compound	theory	result
platinum diselenide (0001) deposited on hexagonal zinc sulfide (10-10) [4H polytype], lattice match 3	r2SCAN+rVV10	shortest distance across the interface 2.62 Å; interface dipole potential step ΔV -0.583 eV
Im-3m Na(110) on P63mc MgTe(10-10)	r2SCAN+rVV10	shortest distance across the interface 3.06 Å; interface dipole potential step ΔV -1.13 eV
antimony(01-15) deposited on CaIr2P2(10-10)	r2SCAN+rVV10	shortest distance across the interface 2.65 Å; interface dipole potential step ΔV 0.782 eV
monoclinic molybdenum dioxide (010) deposited on zirconium disulfide (0001)	r2SCAN+rVV10	shortest distance across the interface 2.89 Å; interface dipole potential step ΔV 0.677 eV
P-31m Ta2N(10-10) on P21/m ZrSe3(001)	r2SCAN+rVV10	shortest distance across the interface 2.51 Å; interface dipole potential step ΔV -0.57 eV
Ru2B3(10-12) deposited on ScAlN2(010) [wurtzite (10-10)]	r2SCAN+rVV10	shortest distance across the interface 1.39 Å; interface dipole potential step ΔV 2.72 eV
titanium nitride (100) deposited on niobium iron antimonide (100)	r2SCAN+rVV10	shortest distance across the interface 1.84 Å; interface dipole potential step ΔV -0.961 eV
Pmn21 Cu2ZnSiS4(010) on 6H SiC(10-10)	r2SCAN+rVV10	shortest distance across the interface 1.85 Å; interface dipole potential step ΔV 0.125 eV
P4/mmm MnPt(001) on I4/mcm Fe2B(101)	r2SCAN+rVV10	shortest distance across the interface 2.23 Å
Fm-3m Au(100) on P42/m PdS(001)	r2SCAN+rVV10	shortest distance across the interface 2.48 Å; interface dipole potential step ΔV -0.14 eV
platinum(110) deposited on PZT 50/50 (110) [perovskite (100)]	r2SCAN+rVV10	shortest distance across the interface 2.12 Å; interface dipole potential step ΔV 1.15 eV
bcc tungsten(110) deposited on KTbS2(0001)	r2SCAN+rVV10	shortest distance across the interface 3.67 Å; interface dipole potential step ΔV 2.86 eV
cadmium oxide (100) deposited on bismuth scandate (010)	r2SCAN+rVV10	shortest distance across the interface 2.18 Å
LiZn(111) deposited on bismuth telluride (0001)	r2SCAN+rVV10	shortest distance across the interface 2.79 Å
Zr2InN(0001) deposited on lanthanum disilicate (011)	r2SCAN+rVV10	shortest distance across the interface 2.09 Å; interface dipole potential step ΔV 3.16 eV
C2/c Ta2O5(100) on P3221 SiO2(10-10)	r2SCAN+rVV10	shortest distance across the interface 1.64 Å
trigonal silica(10-10) deposited on strontium orthovanadate (0001)	r2SCAN+rVV10	shortest distance across the interface 1.67 Å; interface dipole potential step ΔV 4.90 eV
niobium(100) deposited on cubic germanium telluride (100)	r2SCAN+rVV10	shortest distance across the interface 2.51 Å; interface dipole potential step ΔV -0.86 eV
YPd3(100) deposited on cubic carbon(100), lattice match 3	r2SCAN+rVV10	shortest distance across the interface 2.11 Å
P63/mmc V2AlC(0001) on Pmn21 Cu2CdGeS4(010)	r2SCAN+rVV10	shortest distance across the interface 2.26 Å; interface dipole potential step ΔV -0.00691 eV
diplatinum silicide (101) deposited on vanadium pentoxide (001)	r2SCAN+rVV10	shortest distance across the interface 1.67 Å; interface dipole potential step ΔV -2.07 eV
chromium tetraboride (001) deposited on lead sulfide (110)	r2SCAN+rVV10	shortest distance across the interface 1.91 Å
cubic carbon(100) deposited on Sr3Sn2O7(100)	r2SCAN+rVV10	shortest distance across the interface 1.25 Å
PtAl(111) deposited on nickel antimonide (0001)	r2SCAN+rVV10	shortest distance across the interface 2.48 Å